First-principles data

Compound; Space group; System; Theory; AMSET thermopower at 900 K for 10¹⁹ cm⁻³ hole doping [μV K⁻¹]; (S²σ)_max for hole doping (AMSET, T = 900 K) [μW/(cm K²)]; AMSET best-axis power factor S²σ at optimal hole doping at 900 K [μW/(cm K²)]; p-type power factor anisotropy at 900 K (AMSET, best-axis peak over worst-axis value at the same doping); Peak p-type ZT at 900 K with an assumed lattice thermal conductivity
CsAg3S2; P-3m1, #164; temperature: 900, bands: hse06, carriers: holes, doping: 19; AMSET without the carriers' screening of phonons (r2SCAN's bands fitted to HSE06's, with spin-orbit coupling); 476; 4.6; 6.4; 6.3; 0.34